{"compound": "K₂Li₁₂Te₇", "space_group": "P3̄, No. 147", "method": "r2SCAN meta-GGA", "mean electron effective mass [electron masses]": 0.95}
{"compound": "CrO", "space_group": "P6̄2m, No. 189", "method": "LAK", "remark": "not the ground state", "density of states within about 0.2 eV of the Fermi level [states/eV per atom]": 0.548, "spin polarisation near the Fermi level [%]": 84.49, "largest spin moment on one atom [μB]": 3.642}
{"compound": "SnHfSi₂O₈", "space_group": "Cmm2, No. 35", "method": "DFT (PBEsol)", "bulk modulus [GPa]": 236}
{"compound": "C₁₄H₈CuN₆O₂", "space_group": "P1̄, No. 2", "method": "r²SCAN+rVV10", "field gradient Vzz (Cu) [×10²¹ V/m²]": 2.49, "field gradient's asymmetry (Cu)": 0.86, "quadrupole coupling size (Cu) [MHz]": 13.2, "highest NQR line (Cu) [MHz]": 7.38, "field gradient Vzz (O) [×10²¹ V/m²]": -20.1, "field gradient's asymmetry (O)": 0.93}
{"compound": "Cu₂HgGeTe₂Se₂", "space_group": "C2, No. 5", "system": "holes", "method": "r²SCAN with spin–orbit coupling", "remark": "The undoped crystal's own electrons and holes change the coefficient by 10 μV/K or more up to 10¹⁹ per cm³ at 300 K, up to 10²⁰ at 600 K and up to 10²⁰ at 900 K, and the second set's often at heavier doping and lower temperature too. Those values, of which some even have their sign reversed, hang on the overlap, and on giving electrons and holes the same relaxation time. r2SCAN can close a real gap. HSE06 gives these bands a gap of 0.34 eV", "highest power factor over relaxation time (300 K) [×10¹⁰ W/(m K² s)]": 7.7, "highest power factor over relaxation time (600 K) [×10¹⁰ W/(m K² s)]": 28, "highest power factor over relaxation time (900 K) [×10¹⁰ W/(m K² s)]": 50}
{"compound": "MnAl₁₀", "space_group": "Fd3̄m, No. 227", "method": "r²SCAN with spin–orbit coupling", "spin magnetisation [T]": 0.12}
{"compound": "Y₃Ga₅TiO₁₄", "space_group": "P321, No. 150", "method": "r2SCAN meta-GGA", "remark": "has imaginary modes", "most imaginary phonon frequency [cm-1]": -71, "highest phonon frequency [cm-1]": 767}
{"compound": "HfZnPN", "space_group": "R-3m", "method": "r2SCAN meta-GGA", "gap slope with pressure [meV/GPa]": 14.0, "calculated gap slope with log volume [eV]": -1.86, "calculated least direct gap slope with log volume [eV]": -1.67, "hydrostatic bulk modulus [GPa]": 133}